DFT results

MgZnO2 (P3m1) was studied in PET-MAD-S 1.6 (machine-learned potential), where its unit cell volume equals 47.15 Å³, its number of formula units Z equals 1 and its volume per atom equals 11.79 Å³.
Within r²SCAN+rVV10, lithium gallium hydride (P2_1/c) is found to have a unit cell volume of 103.6 Å³ and a number of atoms in the cell of 12.